DFT results

1. Ba3La (P-6m2): SevenNet-0 (machine-learned potential) conventional cell volume (Z = 1) 216.9 Å³, volume per atom 54.22 Å³
2. ZrVMo (P3m1): r2SCAN+rVV10 conventional cell volume (Z = 1) 50.72 Å³
3. AlAg3 (Pm-3m): DFT-LDA conventional cell volume 62.81 Å³, number of formula units Z 1
4. C5H14Cl4N3Sb (P-1): r2SCAN+rVV10 conventional cell volume 634.5 Å³, number of formula units Z 2
5. Zn5S2Se2Te (Imm2): MACE-MPA-0 (machine-learned potential) conventional cell volume 467.8 Å³, number of formula units Z 2
6. Pd5TlAs (P4/mmm): r2SCAN meta-GGA conventional cell volume (7 atoms) 115.6 Å³, volume per atom 16.51 Å³
7. In2Al3N5 (I-4m2): r2SCAN0 conventional cell volume 241.6 Å³, number of formula units Z 2, volume per atom 12.08 Å³
8. TaSi3C4 (R3m): DFT (PBEsol) conventional cell volume (hexagonal axes, 24 atoms) 270.5 Å³, volume per atom 11.27 Å³